First-principles data

| formula | space group | method | total magnetic moment per atom [Bohr magnetons per atom] |
|---|---|---|---|
| C14H26Cl8Cu2N4O2 | P-1 | r²SCAN+rVV10 | 0.00 |
| Sr2PbSnTe4 | R-3m | r²SCAN+rVV10 | 0.00 |
| LaLuSe3 | P21/m | r²SCAN+rVV10 | 0.00 |
| BaNi3P7 | Imm2 | r²SCAN | 0.00 |
| Li3Ni2Ga3 | R-3m | r²SCAN | 0.00 |
| MnMoBO4 | P21 | HSE | 0.00 |
| Mn3Pt | Pm-3n | HSE | 3.18 |
| Sr3Al2O6 | I4/mmm | r²SCAN+rVV10 | 0.00 |